lithium calcium iodide (Li2CaI4) in C2/m, no. 12, (110) face, 8.6 Å film
functional: TASK
VBM depth below vacuum: 6.92 eV

bismuth disulfide (BiS2) in C2/m, no. 12, (20-1) face
functional: r2SCAN+rVV10
VBM depth below vacuum: 4.80 eV

AlGeP in P3m1, (11-20) surface, ending in AlGeP over AlGeP, from the bulk band edges
functional: HSE06 hybrid DFT
VBM depth below vacuum: 5.14 eV

SnCdCu2Te3S in Cm, no. 8, (010) face, terminated by CdSnTeS over Cu, from the bulk band edges
functional: r2SCAN+rVV10
VBM depth below vacuum: 5.00 eV